Calculated properties

compound & space group & theory & conventional cell volume (Z = 2) [Å³] \\
\hline
YZrGe & P4/nmm & HSE & 139.2 \\